Simulation summary

r2SCAN run on Y3PdPt2InSn2 (Amm2) finished: interband ε2 (0.5 eV) = 13, interband ε2 (0.75 eV) = 11, interband ε2 (1 eV) = 21, interband ε2 (1.25 eV) = 29, interband ε2 (1.5 eV) = 26, interband ε2 (2 eV) = 20
GLLB-SC run on InAlPAs (P3m1), at p = 2 GPa finished: calculated smallest direct gap = 2.392 eV
WC run on LiAgTe (Cmme) finished: calculated band gap = 1.80 eV
r2SCAN run on SrZnBiH (P3m1) finished: calculated band gap = 0.83 eV